tetragonal CsRb2Ga9 (I-4m2, no. 119) / r²SCAN shifted to the HSE06 gap / computed absorption threshold measured from the band-gap energy: 0.26 eV / direct absorption onset at α = 10 μm⁻¹: 0.85 eV / direct optical absorption coefficient α at λ = 589 nm: 56 per μm / ideal solar cell efficiency for a 0.5 μm thick absorber with direct absorption only: 11.9 %
tetragonal AgCuAl2Te4 (I-4, no. 82) / r²SCAN+rVV10 shifted to the HSE06 gap / computed absorption threshold measured from the band-gap energy: 0.12 eV / direct absorption onset at α = 10 μm⁻¹: 2.90 eV / direct optical absorption coefficient α at λ = 589 nm: 0.00 per μm / ideal solar cell efficiency for a 0.5 μm thick absorber with direct absorption only: 16.9 %